Crystal & Symmetry & Method & Result \\
\hline
La$_{3}$AcCu$_{2}$O$_{8}$ (lanthanum actinium copper oxide) & P4mm & r²SCAN & distance between the nearest copper and oxygen atoms 2.01 Å; distance between the nearest lanthanum and oxygen atoms 2.37 Å; distance between the nearest actinium and oxygen atoms 2.44 Å \\
intermetallic Ta$_{2}$RhCu & P4mm & r²SCAN & distance between the nearest tantalum and copper atoms 2.65 Å; distance between the nearest rhodium and copper atoms 2.67 Å; distance between the nearest tantalum and rhodium atoms 2.68 Å \\
Fe$_{2}$ScI$_{8}$ (iron scandium iodide) & C2/m & r2SCAN+U+rVV10 & distance between the nearest iron and iodine atoms 2.49 Å; distance between the nearest scandium and iodine atoms 2.80 Å \\
Ca3Cu2O4Br2 & I4/mmm & r2SCAN+rVV10 & distance between the nearest copper and oxygen atoms 1.92 Å; distance between the nearest calcium and oxygen atoms 2.45 Å; distance between the nearest copper and bromine atoms 2.97 Å \\
intermetallic V$_{4}$Zn$_{5}$ & I4/mmm & r²SCAN & shortest V–V distance 2.54 Å; shortest Zn–Zn distance 2.56 Å \\
intermetallic Pd$_{12}$Cu$_{6}$In & R$\bar{3}$ & r²SCAN & distance between the nearest palladium and copper atoms 2.65 Å; shortest Pd–Pd distance 2.65 Å; distance between the nearest palladium and indium atoms 2.77 Å \\
MgHf$_{2}$MnIr$_{2}$Al$_{2}$ & P$\bar{4}$m2 & r²SCAN & distance between the nearest iridium and aluminum atoms 2.73 Å; distance between the nearest manganese and aluminum atoms 2.73 Å; distance between the nearest hafnium and iridium atoms 2.74 Å; distance between the nearest hafnium and manganese atoms 2.74 Å; distance between the nearest magnesium and hafnium atoms 2.77 Å \\
Pd$_{2}$O$_{2}$F$_{3}$ & C2/c & r²SCAN & distance between the nearest palladium and oxygen atoms 1.98 Å; distance between the nearest palladium and fluorine atoms 2.02 Å \\
Bi$_{2}$Sn$_{4}$Se$_{7}$ (bismuth tin selenide) & C2/m & r2SCAN+rVV10 & distance between the nearest tin and selenium atoms 2.81 Å; distance between the nearest bismuth and selenium atoms 2.91 Å \\
Ca3Ir(CN)3 & P63/m & r²SCAN & distance between the nearest carbon and nitrogen atoms 1.23 Å; distance between the nearest iridium and carbon atoms 1.88 Å; distance between the nearest calcium and nitrogen atoms 2.36 Å \\
Zr2IrPtCu2Al2 & P-4m2 & r²SCAN & distance between the nearest copper and aluminum atoms 2.72 Å; distance between the nearest iridium and aluminum atoms 2.72 Å; distance between the nearest zirconium and copper atoms 2.73 Å; distance between the nearest zirconium and iridium atoms 2.73 Å; distance between the nearest zirconium and platinum atoms 2.74 Å \\
CsLaSn$_{2}$Br$_{8}$ (cesium lanthanum tin bromide) & P$\bar{1}$ & r2SCAN+rVV10 & distance between the nearest tin and bromine atoms 2.67 Å; distance between the nearest lanthanum and bromine atoms 2.91 Å; distance between the nearest cesium and bromine atoms 3.48 Å \\
Ba$_{2}$SrSnO (barium strontium tin oxide) & Imma & r2SCAN+rVV10 & distance between the nearest strontium and oxygen atoms 2.62 Å; distance between the nearest barium and oxygen atoms 2.70 Å; distance between the nearest strontium and tin atoms 3.60 Å \\
CdVI4 & C2/m & r2SCAN+U+rVV10 & distance between the nearest vanadium and iodine atoms 2.87 Å; distance between the nearest cadmium and iodine atoms 2.97 Å \\
RaAlSi$_{5}$O$_{2}$N$_{7}$ & P1 & r²SCAN & distance between the nearest silicon and oxygen atoms 1.62 Å; distance between the nearest silicon and nitrogen atoms 1.68 Å; distance between the nearest aluminum and oxygen atoms 1.78 Å; distance between the nearest radium and nitrogen atoms 2.85 Å \\
Mn6Cr9O20 & Cm & r2SCAN+U & distance between the nearest manganese and oxygen atoms 1.95 Å; distance between the nearest chromium and oxygen atoms 1.97 Å \\